DFT results

Ge2 La1 Mg6 (P4/mmm, No. 123) by DFT-r2SCAN => modulus of rigidity 36 GPa, Young's modulus 88 GPa